Calculations on scheelite SrWO4 (I4_1/a) with r²SCAN yield an electron Frohlich coupling of 5.87, a hole Frohlich coupling of 5.93 and a mean longitudinal polar phonon of 48 meV.

Calculations on Ruddlesden-Popper Sr2TiO4 (I4/mmm) with r²SCAN yield an electron Frohlich coupling of 2.61, an electron polaron binding of 204 meV, a hole Frohlich coupling of 3.71, a hole polaron binding of 299 meV, a hole polaron mass of 4.9 m_e and a mean longitudinal polar phonon of 76 meV.

With r²SCAN, we obtain for Ca2InGaO5 (Cmc21) an electron Frohlich coupling of 1.54, an electron polaron binding of 105 meV, an electron polaron mass of 0.46 m_e, a hole Frohlich coupling of 4.43, a hole polaron binding of 319 meV and a mean longitudinal polar phonon of 67 meV.

Calculations on orthorhombic ordered Cd0.5Zn0.5Te0.5Se0.5 (I2_12_12_1) with r2SCAN+rVV10 and r2SCAN yield an electron Frohlich coupling of 0.321, an electron polaron binding of 8.0 meV, an electron polaron mass of 0.11 m_e, a hole Frohlich coupling of 0.697, a hole polaron binding of 17 meV and a mean longitudinal polar phonon of 25 meV.

Calculations on monoclinic BaAg2SiSe2S2 (C2) with r2SCAN+rVV10 and r2SCAN yield an electron Frohlich coupling of 1.07, an electron polaron binding of 22 meV, an electron polaron mass of 0.30 m_e, a hole Frohlich coupling of 1.37, a hole polaron binding of 28 meV and a hole polaron mass of 0.53 m_e.

With r²SCAN, we obtain for TaSeO5 (P1) an electron Frohlich coupling of 3.78, an electron polaron binding of 253 meV, an electron polaron mass of 3.4 m_e and a mean longitudinal polar phonon of 63 meV.

Calculations on tetragonal Ba3Y2F12 (P4/mbm) with r²SCAN yield an electron Frohlich coupling of 6.66 and a mean longitudinal polar phonon of 39 meV.

With r²SCAN, we obtain for monoclinic Na2PdP2O7 (C2/c) an electron Frohlich coupling of 7.11, a hole Frohlich coupling of 8.33 and a mean longitudinal polar phonon of 59 meV.

Calculations on monoclinic Zn2TiF8 (C2/m) with r²SCAN yield an electron Frohlich coupling of 11.6, a hole Frohlich coupling of 9.28 and a mean longitudinal polar phonon of 52 meV.

With r²SCAN, we obtain for Cu2SO4 (C2/c) an electron Frohlich coupling of 3.19, an electron polaron binding of 109 meV, an electron polaron mass of 1.6 m_e, a hole Frohlich coupling of 6.28 and a mean longitudinal polar phonon of 33 meV.

With r2SCAN+rVV10 and r2SCAN, we obtain for rhombohedral CaIn2P2 (R-3m) an electron Frohlich coupling of 0.377, an electron polaron binding of 15 meV, an electron polaron mass of 0.28 m_e, a hole Frohlich coupling of 0.401, a hole polaron binding of 16 meV and a hole polaron mass of 0.23 m_e.

With r²SCAN, we obtain for rhombohedral Li8SnO6 (R-3) an electron Frohlich coupling of 2.48, an electron polaron binding of 200 meV, an electron polaron mass of 1.0 m_e and a mean longitudinal polar phonon of 78 meV.

Calculations on trigonal ordered ZnSe0.8S0.2 (P3m1) with r²SCAN yield an electron Frohlich coupling of 0.424, an electron polaron binding of 14 meV, an electron polaron mass of 0.16 m_e, a hole Frohlich coupling of 1.25 and a hole polaron binding of 42 meV.

Calculations on InNbF6 (R-3) with r²SCAN yield an electron Frohlich coupling of 18.7, a hole Frohlich coupling of 10.1 and a mean longitudinal polar phonon of 26 meV.

Calculations on orthorhombic ordered Mg0.75Zn0.25O (Pmmm) with r²SCAN yield an electron Frohlich coupling of 1.64, an electron polaron binding of 135 meV, an electron polaron mass of 0.46 m_e, a hole Frohlich coupling of 3.75, a hole polaron binding of 317 meV and a hole polaron mass of 4.4 m_e.

With r²SCAN, we obtain for monoclinic Ca4DyO(BO3)3 (Cm) an electron Frohlich coupling of 2.90, an electron polaron binding of 185 meV, an electron polaron mass of 1.2 m_e, a hole Frohlich coupling of 6.57 and a mean longitudinal polar phonon of 61 meV.

With r²SCAN, we obtain for anti-K2NiF4-type Ca4P2O an electron Frohlich coupling of 1.31, an electron polaron binding of 51 meV, an electron polaron mass of 0.42 m_e, a hole Frohlich coupling of 2.01, a hole polaron binding of 78 meV and a hole polaron mass of 1.3 m_e.

Calculations on CuAu-type CuInS2 with r²SCAN yield an electron Frohlich coupling of 0.167, an electron polaron binding of 5.6 meV, an electron polaron mass of 0.085 m_e, a hole Frohlich coupling of 0.510, a hole polaron binding of 17 meV and a mean longitudinal polar phonon of 33 meV.

Calculations on tetragonal Mg2SiSe4 (I-42m) with r2SCAN+rVV10 and r2SCAN yield an electron Frohlich coupling of 1.47, an electron polaron binding of 54 meV, an electron polaron mass of 1.2 m_e and a mean longitudinal polar phonon of 36 meV.

Calculations on orthorhombic LiNb3O8 (Cmcm) with r²SCAN yield an electron Frohlich coupling of 3.12, an electron polaron binding of 256 meV and a mean longitudinal polar phonon of 79 meV.

Calculations on hexagonal Rb2ThF6 (P-62m) with r²SCAN yield an electron Frohlich coupling of 7.29, a hole Frohlich coupling of 15.9 and a mean longitudinal polar phonon of 42 meV.

With r2SCAN+rVV10 and r2SCAN, we obtain for monoclinic ordered Zr0.5Ti0.5S3 (Pm) an electron Frohlich coupling of 0.642, an electron polaron binding of 25 meV, an electron polaron mass of 1.1 m_e and a mean longitudinal polar phonon of 38 meV.

Calculations on orthorhombic Sr2BiInS5 (Cmc2_1) with r2SCAN+rVV10 and r2SCAN yield an electron Frohlich coupling of 1.40, an electron polaron binding of 41 meV, an electron polaron mass of 0.40 m_e, a hole Frohlich coupling of 2.06, a hole polaron binding of 61 meV and a hole polaron mass of 1.0 m_e.

With r²SCAN, we obtain for SrSiO3 (P-1) an electron Frohlich coupling of 2.88, an electron polaron binding of 156 meV, an electron polaron mass of 0.88 m_e, a hole Frohlich coupling of 9.34 and a mean longitudinal polar phonon of 52 meV.

Calculations on monoclinic Ca2Ge3O8 (C2/m) with r²SCAN yield an electron Frohlich coupling of 1.67, an electron polaron binding of 129 meV, an electron polaron mass of 0.54 m_e and a mean longitudinal polar phonon of 76 meV.

With r²SCAN, we obtain for foordite (SnNb2O6) an electron Frohlich coupling of 3.26, an electron polaron binding of 221 meV, a hole Frohlich coupling of 2.59, a hole polaron binding of 178 meV and a hole polaron mass of 2.4 m_e.

With r²SCAN, we obtain for K2NiF4-type Ca2SiO4 an electron Frohlich coupling of 2.23, an electron polaron binding of 194 meV, an electron polaron mass of 0.98 m_e and a mean longitudinal polar phonon of 84 meV.

Calculations on monoclinic Y4Al2O9 with r²SCAN yield an electron Frohlich coupling of 2.22, an electron polaron binding of 151 meV, an electron polaron mass of 0.77 m_e and a mean longitudinal polar phonon of 66 meV.

With r²SCAN, we obtain for orthorhombic Cs2PO3F (Pnma) an electron Frohlich coupling of 4.22, an electron polaron binding of 125 meV, an electron polaron mass of 1.3 m_e, a hole Frohlich coupling of 18.4 and a mean longitudinal polar phonon of 28 meV.

Calculations on rhombohedral NaBa3SbO6 (R-3c) with r²SCAN yield an electron Frohlich coupling of 2.23, an electron polaron binding of 120 meV, an electron polaron mass of 0.68 m_e, a hole Frohlich coupling of 5.45, a hole polaron binding of 308 meV and a mean longitudinal polar phonon of 52 meV.

Calculations on rhombohedral Cs4SrSn3Se9 (R3) with r2SCAN+rVV10 and r2SCAN yield an electron Frohlich coupling of 1.78, an electron polaron binding of 29 meV, an electron polaron mass of 0.57 m_e, a hole Frohlich coupling of 5.96 and a mean longitudinal polar phonon of 16 meV.

Calculations on orthorhombic BrCl (Cmcm) with r2SCAN+rVV10 and r2SCAN yield an electron Frohlich coupling of 7.08, a hole Frohlich coupling of 8.85 and a mean longitudinal polar phonon of 17 meV.